Calculated properties

Sr5CuO3(O2)3 [P2/c, #13] / r²SCAN+U+rVV10 / mass per unit volume 4.92 g/cm³ / energy above the convex hull of competing phases 29 meV per atom
Sr2SnSbS5 [Cmc2_1, #36] / r²SCAN+rVV10 / mass per unit volume 4.23 g/cm³
Mn3Ni [P6_3/mmc, #194] / r2SCAN / mass per unit volume 7.16 g/cm³ / energy above the convex hull of competing phases 22 meV per atom / E_coh 3.71 eV per atom / density of states at the Fermi level 0.43 per eV per atom
NbNiSi [P-62m, #189] / r2SCAN / mass per unit volume 7.390 g/cm³ / mean NN distance 2.440 Å / length of lattice vector a 6.172 Å / c-axis lattice parameter 3.672 Å / mean distance d_avg of the 15 nearest atoms from the Nb site 2.865 Å
thortveitite-type Sc2Ge2O7 [C2/m] / r2SCAN / mass per unit volume 4.19 g/cm³ / energy above the convex hull of competing phases 17 meV per atom / E_coh 5.97 eV per atom
TaMo2O6 [P4_2/mnm, #136] / r2SCAN / mass per unit volume 7.49 g/cm³ / energy above the convex hull of competing phases 53 meV per atom / E_coh 6.38 eV per atom
MgHfN2 [R-3m, #166] / r2SCAN / mass per unit volume 8.55 g/cm³ / energy above the convex hull of competing phases 13 meV per atom / E_coh 6.08 eV per atom
HfTiMoO6 [P4_2nm, #102] / r²SCAN+U / mass per unit volume 6.70 g/cm³ / E_form (SOC) -3.027 eV per atom